G₀W₀@HSE06 predicts that mercury chromium sulfide (Fd-3m) (geometry: r2SCAN) has a calculated band gap of 1.44 eV. When HgCr2S4 (Fd-3m) is measured, the optical gap is 1.4 eV (spinel, 298 K).
HSE06 hybrid DFT gives Eu1 Si1 Zn1 (P6$_{3}$/mmc) a bulk modulus K at the HSE06 level of 51 GPa, a modulus of rigidity from HSE06 of 43 GPa and a Young's modulus E from the HSE06 hybrid functional of 100 GPa.
r2SCAN meta-GGA gives Nb6VGa (Pm-3) a ħω_p of 3.40 eV, a r.m.s. Fermi speed of 3.02 ×10⁵ m/s, a λ × ρ$_{0}$ of 13.9 ×10⁻¹⁶ Ω m² and a spin polarization of the current of -22 %.
r2SCAN meta-GGA gives Ge4 Yb5 (Pnma) a formation energy from the elements of -0.85 eV per atom.